Computed values

At the r2SCAN meta-GGA level, KP2TeO8 (No. 147) shows an E_above_hull of 59 meV atom⁻¹, a cohesive energy E_c of 4.63 eV per atom, a D_calc of 3.40 g/cc and a ΔH_f (incl. SOC) of -1.906 eV per atom.
At the r2SCAN meta-GGA level, Y2Ge2O7 (No. 2) shows an E_above_hull of 30 meV atom⁻¹, a cohesive energy E_c of 6.09 eV per atom and a D_calc of 5.12 g/cc.
At the r2SCAN meta-GGA level, CaSi(PO4)2 (C2/m) shows an E_above_hull of 17 meV atom⁻¹, a cohesive energy E_c of 5.81 eV per atom and a D_calc of 3.25 g/cc.
According to r2SCAN+rVV10, C12H16N2O12 (No. 2) has an E_above_hull of 190 meV atom⁻¹, a cohesive energy E_c of 4.78 eV per atom and a D_calc of 1.75 g/cc.
At the r2SCAN+rVV10 level, MnSb2Te4 (No. 12) shows an E_above_hull of 15 meV atom⁻¹, a cohesive energy E_c of 2.96 eV per atom, a D_calc of 6.15 g/cc and a ΔH_f (incl. SOC) of -0.229 eV per atom.
According to r2SCAN+rVV10, NpICl3 (No. 11) has an E_above_hull of 151 meV atom⁻¹, a cohesive energy E_c of 3.94 eV per atom, a D_calc of 4.69 g/cc and a ΔH_f (incl. SOC) of -1.866 eV per atom.
At the r2SCAN+rVV10 level, Rb2Hg3Te2 (C2/m) shows an E_above_hull of 50 meV atom⁻¹, a cohesive energy E_c of 1.87 eV per atom, a D_calc of 7.30 g/cc and a ΔH_f (incl. SOC) of -0.592 eV per atom.
At the r2SCAN+rVV10 level, Tl5OCl2F (No. 36) shows an E_above_hull of 64 meV atom⁻¹, a cohesive energy E_c of 3.14 eV per atom, a D_calc of 8.09 g/cc and a ΔH_f (incl. SOC) of -1.041 eV per atom.